{"compound": "orthorhombic Sc₃Pd₃In₂Sn", "space_group": "Amm2", "method": "DFT (r2SCAN)", "imaginary part of the interband dielectric function at 0.5 eV": 16, "imaginary part of the interband dielectric function at 0.75 eV": 12, "imaginary part of the interband dielectric function at 1 eV": 28, "imaginary part of the interband dielectric function at 1.25 eV": 29, "imaginary part of the interband dielectric function at 1.5 eV": 33, "imaginary part of the interband dielectric function at 2 eV": 23}
{"compound": "tetragonal LaMgPd₂Ga", "space_group": "I4̄m2", "method": "DFT (r2SCAN)", "imaginary part of the interband dielectric function at 0.5 eV": 93, "imaginary part of the interband dielectric function at 0.75 eV": 68, "imaginary part of the interband dielectric function at 1 eV": 39, "imaginary part of the interband dielectric function at 1.25 eV": 28, "imaginary part of the interband dielectric function at 1.5 eV": 15, "imaginary part of the interband dielectric function at 2 eV": 10}
{"compound": "tetragonal LaPtZnAl₂", "space_group": "P4/nmm", "method": "DFT (r2SCAN)", "imaginary part of the interband dielectric function at 3 eV": 9.9, "imaginary part of the interband dielectric function at 5 eV": 8.7}
{"compound": "cubic CuNi₅S₈", "space_group": "F4̄3m", "method": "DFT (r2SCAN)", "imaginary part of the interband dielectric function at 3 eV": 9.4, "imaginary part of the interband dielectric function at 5 eV": 3.8}
{"compound": "trigonal Ba₂Se", "space_group": "P3̄m1", "method": "r2SCAN+rVV10", "imaginary part of the interband dielectric function at 0.5 eV": 25, "imaginary part of the interband dielectric function at 0.75 eV": 7.9, "imaginary part of the interband dielectric function at 1 eV": 5.4, "imaginary part of the interband dielectric function at 1.25 eV": 5.9, "imaginary part of the interband dielectric function at 1.5 eV": 3.7, "imaginary part of the interband dielectric function at 2 eV": 1.8}
{"compound": "monoclinic Sc₅S₇", "space_group": "C2/m", "method": "DFT (r2SCAN)", "imaginary part of the interband dielectric function at 3 eV": 5.3, "imaginary part of the interband dielectric function at 5 eV": 9.4}
{"compound": "tetragonal BaPd₄P₂", "space_group": "P4₂/mnm", "method": "DFT (r2SCAN)", "imaginary part of the interband dielectric function at 0.5 eV": 38, "imaginary part of the interband dielectric function at 0.75 eV": 42, "imaginary part of the interband dielectric function at 1 eV": 30, "imaginary part of the interband dielectric function at 1.25 eV": 28, "imaginary part of the interband dielectric function at 1.5 eV": 16, "imaginary part of the interband dielectric function at 2 eV": 11}
{"compound": "CuZnP", "space_group": "P3m1", "method": "DFT (r2SCAN)", "imaginary part of the interband dielectric function at 3 eV": 14, "imaginary part of the interband dielectric function at 5 eV": 11}
{"compound": "monoclinic RhAs₄", "space_group": "P2₁/c", "method": "DFT (r2SCAN)", "imaginary part of the interband dielectric function at 3 eV": 18, "imaginary part of the interband dielectric function at 5 eV": 14}
{"compound": "YNi2Al5", "space_group": "Immm", "method": "DFT (r2SCAN)", "imaginary part of the interband dielectric function at 0.5 eV": 34, "imaginary part of the interband dielectric function at 0.75 eV": 29, "imaginary part of the interband dielectric function at 1 eV": 27, "imaginary part of the interband dielectric function at 1.25 eV": 21, "imaginary part of the interband dielectric function at 1.5 eV": 19, "imaginary part of the interband dielectric function at 2 eV": 28}
{"compound": "rhombohedral YNi₂Al", "space_group": "R3̄m", "method": "DFT (r2SCAN)", "imaginary part of the interband dielectric function at 0.5 eV": 41, "imaginary part of the interband dielectric function at 0.75 eV": 29, "imaginary part of the interband dielectric function at 1 eV": 19, "imaginary part of the interband dielectric function at 1.25 eV": 18, "imaginary part of the interband dielectric function at 1.5 eV": 17, "imaginary part of the interband dielectric function at 2 eV": 15}
{"compound": "MgZr2Ag", "space_group": "P4mm", "method": "DFT (r2SCAN)", "imaginary part of the interband dielectric function at 0.5 eV": 35, "imaginary part of the interband dielectric function at 0.75 eV": 36, "imaginary part of the interband dielectric function at 1 eV": 38, "imaginary part of the interband dielectric function at 1.25 eV": 35, "imaginary part of the interband dielectric function at 1.5 eV": 32, "imaginary part of the interband dielectric function at 2 eV": 23}
{"compound": "Sc4TaIr5", "space_group": "P4/mmm", "method": "DFT (r2SCAN)", "imaginary part of the interband dielectric function at 3 eV": 9.6, "imaginary part of the interband dielectric function at 5 eV": 19}
{"compound": "orthorhombic Ca₈Pd₃Pt₂", "space_group": "Cmmm", "method": "DFT (r2SCAN)", "imaginary part of the interband dielectric function at 3 eV": 4.1, "imaginary part of the interband dielectric function at 5 eV": 3.9}
{"compound": "tetragonal CoNiPt₄", "space_group": "P4/mmm", "method": "DFT (r2SCAN)", "imaginary part of the interband dielectric function at 3 eV": 13, "imaginary part of the interband dielectric function at 5 eV": 5.7}
{"compound": "orthorhombic Pd₈Al₂Sb", "space_group": "Imm2", "method": "DFT (r2SCAN)", "imaginary part of the interband dielectric function at 3 eV": 10, "imaginary part of the interband dielectric function at 5 eV": 5.7}